Computed values

## hexagonal W2RhC [P63/mmc, #194]
DFT (PBEsol) results
unit cell volume (8 atoms): 102.6 Å³

## rhombohedral Sr3Cr2O8 [R-3m, #166]
DFT (r2SCAN) results
volume of the conventional unit cell (hexagonal axes): 539.8 Å³
number of formula units Z: 3
volume per atom: 13.84 Å³

## orthorhombic ordered Sn0.5Si0.5O2 [C2221, #20]
SevenNet-l3i5+D3(BJ) (machine-learned potential) results
volume of the conventional unit cell: 367.1 Å³
number of atoms in the cell: 24

## monoclinic HfZrBr8 [P2, #3]
MACE-MPA-0+D3(BJ) (machine-learned potential) results
volume of the conventional unit cell: 319.9 Å³
number of formula units Z: 1

## tetragonal In6VGe2O9 [I4/mmm, #139]
PBE+U results
unit cell volume (Z = 2): 570.6 Å³

## orthorhombic AlCrVSe4 [Pmc21, #26]
DFT (r2SCAN) results
unit cell volume: 310.1 Å³
number of formula units Z: 2
volume per atom: 22.15 Å³

## ZrNi4Sb2 [P42/mnm]
DFT (LDA) results
cell volume V: 203.7 Å³
number of atoms in the cell: 14

## orthorhombic In2SeS [Pmn21, #31]
DFT (LDA) results
unit cell volume: 187.2 Å³
number of formula units Z: 2

## orthorhombic CaCO3 [Imm2, #44]
hybrid DFT (HSE06) results
conventional cell volume: 120.6 Å³
number of formula units Z: 2

## tetragonal Ti4NiAg [P4/mmm, #123]
DFT (PBEsol) results
cell volume: 92.40 Å³
number of formula units Z: 1

## orthorhombic Mo3Ni [Cmmm, #65]
r2SCAN+rVV10 results
volume of the conventional unit cell: 113.9 Å³
number of atoms in the cell: 8

## alpha-WO3 [P4/nmm, #129]
DFT (PBEsol) results
conventional cell volume (Z = 2): 111.5 Å³

## tetragonal RbMg2AsSe [I-4m2, #119]
PET-OMAD-S+D3(BJ) (machine-learned potential) results
unit cell volume: 306.5 Å³
number of formula units Z: 2

## orthorhombic Na2AlI3 [Immm, #71]
DFT (r2SCAN) results
unit cell volume: 420.2 Å³
number of formula units Z: 2

## Na3MoO4 [P2/c]
r2SCAN+U results
unit cell volume (16 atoms): 189.1 Å³

## orthorhombic PtAu [Pmmn, #59]
DFT (PBEsol) results
volume of the conventional unit cell (Z = 2): 63.93 Å³